Simulation summary

At the r²SCAN+U level, NiGaB2O6 (P-1) shows a shear modulus of 104 GPa, a Young's modulus of 261 GPa, a Poisson ratio of 0.26, a density of 4.81 g/cm³, a hydrostatic bulk modulus of 173 GPa and a universal anisotropy index of 0.52. According to r²SCAN+rVV10, C5H6AgClN2O4 (P-1) has a mean on site force constant (Ag) of 99 N/m, a mean on site force constant (C) of 814 N/m, a mean on site force constant (O) of 333 N/m, a mean on site force constant (N) of 721 N/m, a mean on site force constant (H) of 244 N/m and a mean on site force constant (Cl) of 1274 N/m. At the HSE06@PBE level, ordered WSe1.25Te0.75 (Cm) (+3.6% uniaxial deformation along [010]) shows a computed smallest direct gap of 1.380 eV. According to r2SCAN, the Os 4f photoelectron line of OsK4O6 (R-3c) (reference: osmium, in space group 194) has a binding energy from the valence band top of 54.07 eV, a binding energy shift of 3.37 eV, an initial state part of the shift of 1.87 eV and a screening part of the shift of 1.50 eV. According to r2SCAN, URhKS3 (Cmcm) has a spin polarisation of current of -17 %. At the r2SCAN level, PdF4 (Fdd2) (remark: signs depend on the cell's orientation) shows a Pockels coefficient (r51) of 5.63 pm/V, a Pockels coefficient (r13) of 4.42 pm/V, a Pockels coefficient (r42) of 3.89 pm/V, a Pockels coefficient (r23) of 3.19 pm/V and a Pockels coefficient (r33) of -1.34 pm/V. At the r2SCAN level, NbFeB (P-62m) shows a mean Bader charge (Nb) of 1.31 e, a mean Bader charge (Fe) of -0.09 e and a mean Bader charge (B) of -1.22 e. According to r2SCAN, Rh6VO24P5 (Imm2) has a net moment of 0.00 μB per atom. According to r2SCAN, Al4Zn3AuLa2 (P-4m2) has a states at Fermi level with spin-orbit coupling of 0.33 per eV per atom. At the r2SCAN level, BiAgPt4 (F-43m) shows a colour CIELAB (L*) of 83, a colour CIELAB (a*) of 1, a colour CIELAB (b*) of 6 and a colour CIELAB (C*) of 6. At the r²SCAN with HSE06 band edges level, substitutional Tb on the Pb site in tetragonal TiPbO$_{3}$ (at the defect's most favorable μ limit) (remark: further charges may be stable) shows a formation energy with Fermi level in mid gap of -0.06 eV. According to HSE06, GaAsO4 (Pnma) has a net moment of 0.00 μB per atom.